Calculated properties

With MACE-MPA-0 (machine-learned potential), we obtain for CNNbTi (#160) a cell volume V (hexagonal axes, 12 atoms) of 125.3 Å³ and a volume per atom of 10.44 Å³.
With PBE+D3(BJ), we obtain for Bi-V a cell volume V of 60.04 Å³ and a number of atoms in the cell of 2.
With PET-OMat-S (machine-learned potential), we obtain for SrHfSb2 (strontium hafnium antimonide) (#166) a cell volume V (hexagonal axes) of 362.9 Å³ and a number of formula units Z of 3.
With MACE-MPA-0+D3(BJ) (machine-learned potential), we obtain for AsK2SbSn2 (#156) a cell volume V of 190.6 Å³, a number of atoms in the cell of 6 and a volume per atom of 31.76 Å³.
With DFT (PBEsol), we obtain for intermetallic SrAgNiZn (#160) a cell volume V (hexagonal axes) of 256.6 Å³, a number of formula units Z of 3 and a volume per atom of 21.39 Å³.
Calculations on RhSbSe (#198) with r2SCAN+rVV10 yield a cell volume V of 238.3 Å³ and a number of atoms in the cell of 12.
Calculations on Nb5P6 (niobium phosphide) (#193) with DFT (PBEsol) yield a cell volume V (Z = 2) of 360.7 Å³.
With DFT (r2SCAN), we obtain for GeMn6Nb4Si (#164) a cell volume V of 165.1 Å³ and a number of atoms in the cell of 12.
Calculations on intermetallic TaTi2W3 (#123) with MACE-MPA-0 (machine-learned potential) yield a cell volume V of 98.39 Å³, a number of atoms in the cell of 6 and a volume per atom of 16.40 Å³.
Calculations on rock-salt CSi with DFT (LDA) yield a cell volume V of 63.88 Å³, a number of atoms in the cell of 8 and a volume per atom of 7.985 Å³.
With DFT (r2SCAN), we obtain for intermetallic VNiPt (#47) a cell volume V of 77.10 Å³ and a number of atoms in the cell of 6.
With r2SCAN+rVV10, we obtain for PbIn2Te4 (lead indium telluride) (#66) a cell volume V of 965.7 Å³ and a number of formula units Z of 4.
Calculations on intermetallic MnPt2Ni9 (#65) with PET-OMat-S (machine-learned potential) yield a cell volume V of 284.4 Å³ and a number of atoms in the cell of 24.
Calculations on ordered GaP0.6As0.4 (#5) with DFT (PBEsol) yield a cell volume V (20 atoms) of 421.6 Å³ and a volume per atom of 21.08 Å³.
With SevenNet-0 (machine-learned potential), we obtain for MnFeCo2 (P4mm) a cell volume V of 41.66 Å³ and a number of atoms in the cell of 4.
With HSE06+D3, we obtain for BiBr2F (#59) a cell volume V (8 atoms) of 204.2 Å³ and a volume per atom of 25.53 Å³.
Calculations on Sr3RuFe2O9 (P-3m1) with DFT (r2SCAN) yield a cell volume V of 176.8 Å³, a number of formula units Z of 1 and a volume per atom of 11.78 Å³.
Calculations on Ba3Be2Si2 (R-3m) with rev-vdW-DF2 yield a cell volume V (hexagonal axes) of 605.0 Å³, a number of atoms in the cell of 21 and a volume per atom of 28.81 Å³.
Calculations on Y4PtTe (yttrium platinum telluride) (#62) with DFT (r2SCAN) yield a cell volume V (24 atoms) of 645.4 Å³.
Calculations on HgAu2N (mercury gold nitride) (#123) with DFT (PBEsol) yield a cell volume V of 87.87 Å³ and a number of formula units Z of 1.
With EAM (force field), we obtain for WAg (Cmme) a cell volume V (8 atoms) of 136.3 Å³.
With rev-vdW-DF2, we obtain for Hf3Se7TeV (#156) a cell volume V of 292.3 Å³ and a number of atoms in the cell of 12.
With DFT (PBE), we obtain for B5AlN4P2 (Cm) a cell volume V of 260.0 Å³ and a number of formula units Z of 2.
Calculations on GeO4Zn2 (#148) with revPBE+D3 yield a cell volume V (hexagonal axes) of 1720 Å³ and a number of formula units Z of 18.
Calculations on ordered Hf0.75Zr0.25C (#123) with SCAN yield a cell volume V (8 atoms) of 99.65 Å³ and a volume per atom of 12.46 Å³.
With PET-OMAD-S (machine-learned potential), we obtain for Na2S (sodium sulfide) (#194) a cell volume V of 120.3 Å³ and a number of formula units Z of 2.
With DFT (PBEsol), we obtain for BiSb3Se6 (#11) a cell volume V of 547.6 Å³, a number of atoms in the cell of 20 and a volume per atom of 27.38 Å³.
Calculations on Al3InN3P (#6) with DFT (PBEsol) yield a cell volume V (8 atoms) of 109.5 Å³.
With r2SCAN+U, we obtain for Fe3Mn2O24P6V (#146) a cell volume V (hexagonal axes, 108 atoms) of 1322 Å³.
With hybrid DFT (HSE06), we obtain for LuGaO3 (lutetium gallium oxide) (#148) a cell volume V (hexagonal axes) of 346.8 Å³ and a number of atoms in the cell of 30.
With DFT (LDA), we obtain for LiNbO3-type LiO3Ta a cell volume V (hexagonal axes) of 304.7 Å³ and a number of formula units Z of 6.
With r2SCAN+D3(BJ), we obtain for C4H8N2O4 (#12) a cell volume V of 326.9 Å³, a number of formula units Z of 2 and a volume per atom of 9.081 Å³.